DFT results

When Mg₂Pd₉Sn in I4mm, no. 107 is calculated with r2SCAN, the mean Bader charge (Mg) is 1.62 e, the mean Bader charge (Pd) is -0.46 e and the mean Bader charge (Sn) is 0.89 e.
When Rb₂MgPd₂O₆ in C2/m, no. 12 is calculated with r2SCAN, the mean Bader charge (Rb) is 0.86 e, the mean Bader charge (Mg) is 1.75 e, the mean Bader charge (Pd) is 1.43 e and the mean Bader charge (O) is -1.06 e.